DFT results

Sb2TeSe5 (Cmcm) was studied in r2SCAN+D4, with independent particles, where its film k at 365 nm equals 2.38 and its thin-film refractive index (n) at λ = 365 nm equals 2.28. BaPd₅ (P6/mmm) was studied in r2SCAN, with independent particles, where its film k at 365 nm equals 2.48 and its thin-film refractive index (n) at λ = 365 nm equals 1.73. Within r2SCAN+rVV10 with the gap of HSE06, with independent particles, CuMgInTe₃ (C222₁) is found to have a film k at 365 nm of 0.69 and a thin-film refractive index (n) at λ = 365 nm of 2.88. Zr₄InN₂ (P6₃/mmc) was studied in r2SCAN, with independent particles, where its film k at 365 nm equals 2.33 and its thin-film refractive index (n) at λ = 365 nm equals 2.20.